With DFT (r2SCAN), we obtain for Be2Zr2Cl (space group P63/mmc) a total magnetic moment of 0.00 μB per formula unit.
With PBEsol+SOC, we obtain for CoAuSr2Si2 (space group P-4m2) (remark: not the ground state) a magnetic moment of 1.13 μB per formula unit.
Calculations on Hf5U4P10 (space group P-1) with DFT (r2SCAN) yield a total magnetic moment of 0.00 μB/formula unit.
Calculations on P2SeS (space group Ama2) with r²SCAN+D4 yield a magnetic moment per formula unit of 0.00 μB.
With DFT (r2SCAN), we obtain for ErSiO (space group R-3m) (remark: 4f moments left out) a magnetic moment of 0.00 μB per formula unit.
With DFT (r2SCAN), we obtain for Cs11KMg2Ge16 (space group P21) a magnetic moment of 0.00 μB per formula unit.
With DFT-PBEsol, we obtain for ZnBa2O3 (space group C2/c) a magnetic moment per formula unit of 0.00 μB.
With r²SCAN+rVV10, we obtain for Y3Rb3Te2S4 (space group P-3m1) a net moment of 0.00 μB per formula unit.
With DFT (r2SCAN), we obtain for Mg2RbCsH6 (space group Fm-3m) a magnetic moment per formula unit of 0.00 μB.
With DFT-PBE, we obtain for Co22B6Sb (space group Fm-3m) a magnetic moment of 25.90 μB/formula unit.
With DFT (r2SCAN), we obtain for Zn7Cd4Mg4GeSe16 (space group I-4) a magnetic moment per formula unit of 0.00 μB.
Calculations on Rh2Li10H7 (space group P-3m1) with DFT (r2SCAN) (remark: the magnetic order is undecided) yield a net moment of 0.00 μB per formula unit.
Calculations on MnAgCsF6 (space group Imma) with DFT (r2SCAN) yield a magnetic moment per formula unit of 3.52 μB.
With DFT-PBEsol, we obtain for FeBi2ScO6 (space group R3) (remark: another spin order may be lower) a net magnetic moment per formula unit of 5.0 μB.
With r²SCAN+rVV10, we obtain for IrN2Cl4 (space group P-1) a magnetic moment of 0.00 μB per formula unit.
Calculations on CrOF (space group Pmn21) with r²SCAN+U+rVV10 yield a magnetic moment of 0.00 μB per formula unit.
Calculations on HfMg2As (space group Cmcm) with r²SCAN+rVV10 yield a magnetic moment of 0.00 μB/formula unit.
Calculations on PtPd8As (space group C2/m) with DFT-PBE yield a magnetic moment of 0.00 μB per formula unit.
Calculations on FeIr8 (space group I4/mmm) with PBEsol+SOC yield a magnetic moment per formula unit of 1.60 μB.
Calculations on MgVO3 (space group Cmcm) with N12-SX (remark: other calculations of this phase find no net moment) yield a total spin moment of 1.0 μB per formula unit.
With DFT (r2SCAN), we obtain for PtCo3Sc4 (space group Pmmm) a net moment of 1.15 μB/formula unit.
With rVV10, we obtain for ZnFeSe2 (space group P-4m2) (remark: not the ground state) a magnetic moment of 3.95 μB/formula unit.
Calculations on Ti2SiCrC4 (space group P3m1) with DFT (r2SCAN) (remark: another spin order may be lower) yield a total magnetic moment of 2.00 μB/formula unit.
With DFT (r2SCAN), we obtain for InFeTi2 (space group P4/mmm) a total spin moment per formula unit of 0.00 μB.